DFT results

PET-OMAD-S (machine-learned potential) gives As1 Cu3 Se4 (#215) a lowest optical phonon frequency at Γ (imaginary shown as negative) of 55.53 cm^-1, a mean linear expansion coefficient α at room temperature of 8.840 ppm/°C, a Grüneisen constant γ at room temperature of 0.987, a heat capacity Cp at room temperature of 192.16 J/(mol K) and a S(298.15 K) of 311.76 J/(mol K). When As1 Cu3 Se4 (I-42m) is measured, the standard entropy is 325 J/(mol K) (298 K, EMF).

r2SCAN gives Au1 Ta3 (#65) a lowest optical phonon frequency at Γ (imaginary shown as negative) of 43.47 cm^-1, a mean linear expansion coefficient α at room temperature of 7.840 ppm/°C, a Grüneisen constant γ at room temperature of 2.070, a heat capacity Cp at room temperature of 100.32 J/(mol K) and a S(298.15 K) of 162.48 J/(mol K).

PET-OMAD-S (machine-learned potential) gives Ba2RhTaO6 (Fm-3m) a lowest optical phonon frequency at Γ (imaginary shown as negative) of 121.0 cm^-1, a mean linear expansion coefficient α at room temperature of 7.796 ppm/°C, a Grüneisen constant γ at room temperature of 1.608, a heat capacity Cp at room temperature of 203.5 J/(mol K) and a S(298.15 K) of 225.3 J/(mol K).

PBEsol gives As2 Ba1 Ca2 (#164) a lowest optical phonon frequency at Γ (imaginary shown as negative) of 75.63 cm^-1, a mean linear expansion coefficient α at room temperature of 12.80 ppm/°C, a Grüneisen constant γ at room temperature of 1.171, a heat capacity Cp at room temperature of 121.60 J/(mol K) and a S(298.15 K) of 196.40 J/(mol K).

PET-OMAD-S (machine-learned potential) gives Pd1 Pt1 Si1 (#216) a lowest optical phonon frequency at Γ (imaginary shown as negative) of 183.5 cm^-1, a mean linear expansion coefficient α at room temperature of 9.028 ppm/°C, a Grüneisen constant γ at room temperature of 2.118, a heat capacity Cp at room temperature of 69.66 J/(mol K) and a S(298.15 K) of 94.50 J/(mol K).

r2SCAN predicts that Ir1 Mo1 Ti2 (#225) has a lowest optical phonon frequency at Γ (imaginary shown as negative) of 176.5 cm^-1, a mean linear expansion coefficient α at room temperature of 6.619 ppm/°C, a Grüneisen constant γ at room temperature of 1.708, a heat capacity Cp at room temperature of 94.76 J/(mol K) and a S(298.15 K) of 115.08 J/(mol K).

PBEsol gives molybdenum tetraboride (MoB4) (#194) a lowest optical phonon frequency at Γ (imaginary shown as negative) of 132.4 cm^-1, a mean linear expansion coefficient α at room temperature of 4.153 ppm/°C, a Grüneisen constant γ at room temperature of 1.217, a heat capacity Cp at room temperature of 71.70 J/(mol K) and a S(298.15 K) of 48.560 J/(mol K). As measured, MoB4 (phase not stated) has a linear thermal expansion coefficient of 6.5 10⁻⁶/K.

PBEsol predicts that famatinite-type In0.75Ga0.25As has a lowest optical phonon frequency at Γ (imaginary shown as negative) of 53.01 cm^-1, a mean linear expansion coefficient α at room temperature of 4.979 ppm/°C, a Grüneisen constant γ at room temperature of 0.595, a heat capacity Cp at room temperature of 47.46 J/(mol K) and a S(298.15 K) of 75.84 J/(mol K).